With r2SCAN, we obtain for Ga3YCaO7 (Cmm2) a cell volume of 634.6 Å³, a number of formula units Z of 4 and a volume per atom of 13.22 Å³.
With r2SCAN, we obtain for Al3IrWSi (Amm2) a unit cell volume of 168.0 Å³ and a number of formula units Z of 2.
Calculations on Mg4Hg2Te3S3 (P1) with PBEsol yield a conventional cell volume (12 atoms) of 337.9 Å³.
Calculations on cubic K2SiF6 (Fm-3m) with PBE0 yield a cell volume of 550.1 Å³, a number of formula units Z of 4 and a volume per atom of 15.28 Å³.